compound	symmetry	system	theory	remark	result	observed
PSScSe₃	P-1, #2	native Sc interstitial (Scᵢ)	r²SCAN+rVV10 with HSE06 band edges	-	no. of unpaired electrons for defect charge +3 0.00; no. of unpaired electrons for defect charge +2 1; no. of unpaired electrons for defect charge +1 0.00	-
ordered MgSe₀.₂S₀.₈	I4/mmm, #139	at 300 K	r²SCAN	-	lattice contribution to the thermal conductivity parallel to a 8.4 W/(m K); phonon thermal conductivity along b 8.4 W/(m K); κ_L along c 5.8 W/(m K)	-
Cu₂MgSe₃SiTe	Cm, #8	hole carriers	r²SCAN with spin–orbit coupling	The undoped crystal's own electrons and holes change the coefficient by 10 μV/K or more up to 10¹⁸ per cm³ at 900 K, and the second set's often at heavier doping and lower temperature too. Those values hang on the gap, and on giving electrons and holes the same relaxation time. r2SCAN usually makes a gap too narrow. HSE06 gives these bands a gap of 1.70 eV	peak thermoelectric power factor per relaxation time at room temperature 17 ×10¹⁰ W/(m K² s); peak thermoelectric power factor per relaxation time at 600 K 44 ×10¹⁰ W/(m K² s); peak thermoelectric power factor per relaxation time at 900 K 64 ×10¹⁰ W/(m K² s)	-
SrHf0.5Zr0.5O3	I4/mcm	random alloy	r²SCAN	The cell didn't keep the structure that is given, since the atoms of one kind of site moved 0.35 Å together, so its values are those of a distorted form	average length of the hafnium–oxygen bonds in this structure 2.08 Å; average length of the zirconium–oxygen bonds in this structure 2.10 Å	-
AuIn₃Pt	P2/c, #13	2 + 2 superlattice	PET-MAD-S 1.6 (machine-learned potential)	-	volume 21.4 A^3/atom	-
Al₃CaGe₂Mg₂Pt	Amm2, #38	-	r²SCAN	-	average QTAIM atomic volume of Ca 12.8 Å³; average QTAIM atomic volume of Mg 6.4 Å³; average QTAIM atomic volume of Pt 39.6 Å³; average QTAIM atomic volume of Al 9.9 Å³; average QTAIM atomic volume of Ge 35.1 Å³	-
In₂Zn₄Zr₃	C2/m, #12	-	r²SCAN	-	average QTAIM atomic volume of Zr 16.7 Å³; average QTAIM atomic volume of Zn 17.7 Å³; average QTAIM atomic volume of In 23.6 Å³	-
BaTiO₃ (BTO)	Amm2, #38	-	r²SCAN	-	hull distance 0.0 meV/atom; E_coh 6.46 eV/atom; crystal density 5.95 g/cc	BaTiO3 (tetragonal, P4mm): density 6000 kg/m³
ordered PdSn₀.₅Si₀.₅	P2₁/m, #11	-	r²SCAN	-	calculated E_gap 0.00 eV	-
BrH₆N₂Na	C2/c, #15	-	r²SCAN+rVV10	-	heat of formation -0.65 eV/atom	-
C₆H₆N₂O₅	P2₁/c, #14	at 2 GPa	r²SCAN+rVV10	-	calculated E_gap 2.85 eV	-
hexagonal delafossite CuO₂Y	-	+0.8% biaxial strain in the (10-10) plane	HSE	-	calculated minimum direct band gap 4.117 eV	-
NiPt4Cu	P4/mmm	-	r²SCAN	-	mean Bader charge on nickel atoms 0.50 e; mean Bader charge on platinum atoms -0.23 e; mean Bader charge on copper atoms 0.41 e	-
LiOSr	P4/nmm, #129	(111) surface plane	GGA-PBEsol	-	vacuum work function 1.99 eV	-
Sr₄P₂O(001) (I4/mmm) covered by indium antimonide (110) (F-43m)	-	-	r²SCAN+rVV10	-	W_sep 0.506 J/m2; shortest interatomic distance across the interface 2.79 Å; potential step due to the interface dipole 1.63 eV	-
Co₂GaY₆	Immm, #71	(101) surface plane, outermost layer Ga, subsurface YCo and, on the other side, outermost layer YCo, subsurface 2 Y	r²SCAN	-	average surface energy 1.23 J/m2; mean direction-averaged surface stress (tensile positive) 0.8 N/m	-
Ag₄Au₄Pd	I4/mmm, #139	-	r²SCAN	-	stiffness coefficient c11 179 GPa; stiffness coefficient c12 97.8 GPa; stiffness coefficient c13 122 GPa; stiffness coefficient c33 160 GPa; stiffness coefficient c44 54.7 GPa; stiffness coefficient c66 24.3 GPa	-
CdMg₂Se₂Te	Cmc2₁, #36	-	r²SCAN	-	compression modulus 46 GPa	-
In₄Se₇Sn	Pc, #7	-	r²SCAN+rVV10	-	average QTAIM atomic volume of In 20.8 Å³; average QTAIM atomic volume of Sn 33.5 Å³; average QTAIM atomic volume of Se 35.7 Å³	-
AgAsS2	P21/c	-	r²SCAN+rVV10 shifted to the HSE06 gap	-	calculated onset energy in excess of the band gap E_g 0.36 eV; direct absorption onset at α = 10 μm⁻¹ 2.91 eV; direct contribution to the absorption coefficient at 589 nm 1.6 per μm; ideal solar cell efficiency η (thickness L = 0.5 μm, direct absorption) 20.2 %	-
NiSe₃SnZr	Cmcm, #63	-	r²SCAN+rVV10	-	colour parameter L* 73; CIELAB a* (+ red, − green) 1; yellowness (b*) 6; C*_ab 6	-
fluorite-type CuAl2	Fm-3m	(100) surface, ending in 2 Al over Cu	r²SCAN	-	vacuum work function 4.24 eV	-
Co6O5F7	P1	-	r²SCAN+U shifted to the HSE06 gap	-	long-wavelength refractive index 2.40; optical permittivity ε_opt 5.77; index of refraction at 589 nm 3.08; optical anisotropy Δn in the long-wavelength limit 0.571; refractive-index anisotropy at 589 nm 0.667; direct absorption onset at α = 1 μm⁻¹ 1.93 eV	-
Na₃O₈Sc₃Sn	R-3m, #166	-	r²SCAN shifted to the HSE06 gap	-	long-wavelength refractive index 1.82; optical permittivity ε_opt 3.32; index of refraction at 589 nm 1.85; optical anisotropy Δn in the long-wavelength limit 0.125; refractive-index anisotropy at 589 nm 0.134; Abbe number V_d 39	-